Simulation summary

1. Ta$_2$Ti$_2$Sr$_2$NaKN$_8$ (space group Pm): r2SCAN net magnetic moment μ 0.00 μB/atom
2. CuEuSF (space group P4/nmm): r2SCAN in-plane (ab) electron effective mass 0.30 m_0, m$_e$* along c 0.43 m_0